{"formula": "NdNiRuGe2", "sg": "P4/nmm", "xc": "DFT-r2SCAN", "density [g/cm³]": 8.65, "energy above the lowest-energy combination of other phases [meV per atom]": 21, "electronic density of states at the Fermi level N(E_F) [per eV per atom]": 0.58}